Computed values

We ran r²SCAN on monoclinic KN3 [C2/m, #12] and found that its net moment per formula unit is 0.00 μB.

When Mn2SnS4 [Cmmm] is calculated with WC, the net moment per formula unit is 0.00 μB.